{"formula": "CuPt-ordered Ga₂AsSb", "xc": "SG4", "conventional cell volume (hexagonal axes) [Å³]": 306.0, "number of atoms in the cell": 12}
{"formula": "Ti3Fe6InGa2", "sg": "Immm", "xc": "PBEsol", "conventional cell volume (Z = 2) [Å³]": 298.0, "volume per atom [Å³]": 12.42}
{"formula": "Rb₃Nb₂S₁₁", "sg": "C2/c, #15", "xc": "PBEsol", "conventional cell volume (128 atoms) [Å³]": 3504}
{"formula": "Ba₄Cu₅Ag", "sg": "Amm2, #38", "xc": "PBEsol", "conventional cell volume (20 atoms) [Å³]": 546.2, "volume per atom [Å³]": 27.31}
{"formula": "hexagonal-diamond Ge", "sg": "P63/mmc", "xc": "PBEsol", "conventional cell volume [Å³]": 91.27, "number of atoms in the cell": 4}
{"formula": "BaSn5", "sg": "P6/mmm", "xc": "PBE0", "conventional cell volume [Å³]": 178.2, "number of formula units Z": 1}
{"formula": "RbLiSe", "sg": "P4/nmm, #129", "xc": "PBEsol", "conventional cell volume [Å³]": 154.7, "number of atoms in the cell": 6}
{"formula": "InGaAlN3", "sg": "Imm2", "xc": "r2SCAN", "conventional cell volume [Å³]": 149.0, "number of atoms in the cell": 12}
{"formula": "InAl2P2N", "sg": "P3m1", "xc": "PBE", "conventional cell volume (Z = 1) [Å³]": 114.6, "volume per atom [Å³]": 19.10}
{"formula": "HfZr2TiO8", "sg": "C222", "xc": "MACE-MPA-0 (machine-learned potential)", "conventional cell volume (24 atoms) [Å³]": 336.4}
{"formula": "NbAg₂Au₂", "sg": "Cm, #8", "xc": "PET-OMat-S (machine-learned potential)", "conventional cell volume [Å³]": 177.8, "number of atoms in the cell": 10}
{"formula": "SiP", "sg": "P-3m1", "xc": "PET-OMat-S+D3(BJ) (machine-learned potential)", "conventional cell volume (4 atoms) [Å³]": 77.11}
{"formula": "Ti₂CoNiSi₂", "sg": "Pmc2₁, #26", "xc": "PBEsol", "conventional cell volume [Å³]": 152.6, "number of atoms in the cell": 12, "volume per atom [Å³]": 12.71}
{"formula": "RuIr4", "sg": "I4/m", "xc": "MACE-MPA-0 (machine-learned potential)", "conventional cell volume [Å³]": 143.0, "number of atoms in the cell": 10, "volume per atom [Å³]": 14.30}
{"formula": "CaCo₃O₆", "sg": "Cmcm, #63", "xc": "r2SCAN", "conventional cell volume (Z = 4) [Å³]": 440.8}
{"formula": "TiSeS", "sg": "Pmn21", "xc": "r²SCAN+rVV10", "conventional cell volume (Z = 4) [Å³]": 253.1, "volume per atom [Å³]": 21.09}
{"formula": "In4SbP3", "sg": "P-4m2", "xc": "r2SCAN", "conventional cell volume (16 atoms) [Å³]": 446.4}
{"formula": "FeOCl-type titanium nitride iodide", "xc": "LDA", "conventional cell volume (Z = 2) [Å³]": 119.7, "volume per atom [Å³]": 19.95}
{"formula": "ThLa", "sg": "Pm3̄m, #221", "xc": "rev-vdW-DF2", "conventional cell volume (2 atoms) [Å³]": 66.20, "volume per atom [Å³]": 33.10}
{"formula": "In₂SbSe", "sg": "P4/mmm, #123", "xc": "r2SCAN", "conventional cell volume (Z = 1) [Å³]": 106.0}
{"formula": "AuAl31O48", "sg": "R3", "xc": "PBE0", "conventional cell volume (hexagonal axes) [Å³]": 2064, "number of formula units Z": 3}
{"formula": "rutile NbO2", "sg": "P42/mnm", "xc": "PBEsol", "conventional cell volume [Å³]": 69.83, "number of formula units Z": 2, "volume per atom [Å³]": 11.64}
{"formula": "Zr₃N₂Cl₂", "sg": "P6₃/mmc, #194", "xc": "r2SCAN", "conventional cell volume [Å³]": 239.5, "number of formula units Z": 2}
{"formula": "La₄ZrSi₂O₁₂", "sg": "R3̄, #148", "xc": "SevenNet-l3i5+D3(BJ) (machine-learned potential)", "conventional cell volume (hexagonal axes) [Å³]": 675.0, "number of atoms in the cell": 57, "volume per atom [Å³]": 11.84}